Crystal & Symmetry & System & Theory & Remark & Result \\
\hline
Y2ScNi9 & No. 166 & - & r²SCAN & - & Bader volume averaged over Y sites 14.2 Å³; Bader volume averaged over Sc sites 11.2 Å³; Bader volume averaged over Ni sites 13.9 Å³ \\
Fe2Co & No. 139 & (110) facet, film thickness 7.9 Å & SevenNet-l3i5 (machine-learned potential) & - & surface energy γ 2.56 J/m² \\
SrCa2BiN & No. 123 & vanadium-on-calcium substitution, under the most favorable growth conditions for the defect & r2SCAN+rVV10 with HSE06 band edges & further charges may be stable & formation energy at the VBM for charge state +3 1.79 eV; formation energy at the VBM for charge state +2 1.31 eV; formation energy at the VBM for charge state +1 1.65 eV; formation energy at the VBM for charge state 0 2.23 eV \\
TaZnGaMg & No. 119 & - & HISS & - & elastic stiffness constant C13 94.99 GPa; elastic stiffness constant C33 158.8 GPa; elastic stiffness constant C44 73.06 GPa; Poisson's ratio (Voigt–Reuss–Hill average) 0.278; longitudinal acoustic velocity (polycrystalline average) 4.723 km s⁻¹; polycrystalline transverse sound velocity 2.620 km s⁻¹ \\
AmMoO4 & No. 15 & - & r2SCAN+U & - & americium site moment 5.47 μ_B; molybdenum site moment 0.55 μ_B \\
TiFe2In & P4/mmm & - & r²SCAN & doubtful & formation energy per atom -0.03 eV/atom \\
ordered CsAlGe0.5Si0.5 & No. 99 & - & r²SCAN & - & bare intraband plasma frequency ħω_p 2.08 eV; smallest principal value of unscreened ħω_p 0.24 eV; energy of the lowest-lying plasmon 0.63 eV; extent of the optically clear region above the plasmon energy 0.01 eV; opaque-surface solar absorptance α_sol 63 %; T_lum (film thickness 10 nm) 36 % \\
BaCaMgSbP & No. 36 & vacant antimony site (VSb), under the most favorable growth conditions for the defect & r2SCAN+rVV10 with HSE06 band edges & further charges may be stable & formation energy at the VBM for charge state +2 -0.24 eV; formation energy at the VBM for charge state +1 0.21 eV; formation energy at the VBM for charge state 0 1.49 eV \\